Simulation summary

Y5Ge4 in No. 64 by r2SCAN meta-GGA → phonon energy ħω below which 50% of the resistivity ρ(77 K) arises 12 meV
SrZn2 in Imma by r2SCAN meta-GGA → phonon energy ħω below which 50% of the resistivity ρ(77 K) arises 9.5 meV
L12 ZrIr3 by r2SCAN meta-GGA → phonon energy ħω below which 50% of the resistivity ρ(77 K) arises 17 meV
Sr2PdPt2 in No. 71 by PBEsol+SOC → phonon energy ħω below which 50% of the resistivity ρ(77 K) arises 10 meV
Sc2Zr2N3 in No. 12 by r2SCAN meta-GGA → phonon energy ħω below which 50% of the resistivity ρ(77 K) arises 21 meV
Rh2GeAs in No. 26 by r2SCAN meta-GGA → phonon energy ħω below which 50% of the resistivity ρ(77 K) arises 13 meV
ZrNiAl-type LaPdSn by PBEsol+SOC → phonon energy ħω below which 50% of the resistivity ρ(77 K) arises 11 meV
VW2Mo in F-43m by r2SCAN meta-GGA → phonon energy ħω below which 50% of the resistivity ρ(77 K) arises 21 meV
ZrPtCu4 in No. 216 by r2SCAN meta-GGA → phonon energy ħω below which 50% of the resistivity ρ(77 K) arises 13 meV
Zr2InC MAX phase by r2SCAN meta-GGA → phonon energy ħω below which 50% of the resistivity ρ(77 K) arises 12 meV
MgRh4Zn2Ge in P4/mmm by r2SCAN meta-GGA → phonon energy ħω below which 50% of the resistivity ρ(77 K) arises 15 meV
PtSi in No. 140 by PBEsol+SOC → phonon energy ħω below which 50% of the resistivity ρ(77 K) arises 9.0 meV
Hf2RhAu3 in No. 99 by r2SCAN meta-GGA → phonon energy ħω below which 50% of the resistivity ρ(77 K) arises 6.8 meV
Ca2PdGe3 in No. 191 by r2SCAN meta-GGA → phonon energy ħω below which 50% of the resistivity ρ(77 K) arises 10 meV
La3PbC in No. 221 by PBEsol+SOC → phonon energy ħω below which 50% of the resistivity ρ(77 K) arises 7.9 meV
LaNi4Si in No. 65 by r2SCAN meta-GGA → phonon energy ħω below which 50% of the resistivity ρ(77 K) arises 15 meV